DFT results

According to PET-OMat-S (machine-learned potential), CrPd12Zn3 (P4/mmm, tetragonal) has a cell volume V of 238.6 Å³, a number of formula units Z of 1 and a volume per atom of 14.91 Å³. At the r2SCAN level, In2NZr6 (P4/mmm, tetragonal) shows a cell volume V of 181.4 Å³ and a number of formula units Z of 1. According to HSE06, AsBaO6Pd (P312, trigonal) has a cell volume V of 128.0 Å³ and a number of formula units Z of 1. According to PBEsol, MgPbSe2 (P4/mmm, tetragonal) has a cell volume V (4 atoms) of 100.0 Å³. At the r2SCAN+rVV10 level, Rb4Cd3SnBr12 (Im-3m) shows a cell volume V of 1354 Å³ and a number of atoms in the cell of 40. According to PBEsol, Ge4Lu3Sc (Cm, monoclinic) has a cell volume V of 319.6 Å³ and a number of formula units Z of 2. At the r2SCAN level, tetragonal perovskite strontium tin oxide shows a cell volume V of 264.9 Å³ and a number of atoms in the cell of 20. According to r2SCAN, ZrFeP (P-62m) has a cell volume V of 130.4 Å³ and a number of formula units Z of 3. At the r2SCAN level, ordered LaLiHf0.5Zr0.5Pt2 (C222, orthorhombic) shows a cell volume V of 419.8 Å³ and a number of atoms in the cell of 20. At the MS2 level, Al3Ni2Ta (P4/mmm, tetragonal) shows a cell volume V of 79.09 Å³ and a number of formula units Z of 1. At the r2SCAN level, Ag2La3 (I4/mmm, tetragonal) shows a cell volume V of 300.6 Å³, a number of formula units Z of 2 and a volume per atom of 30.06 Å³. At the PBEsol level, Mo3Zn (Pm-3n, cubic) shows a cell volume V of 117.6 Å³ and a number of atoms in the cell of 8.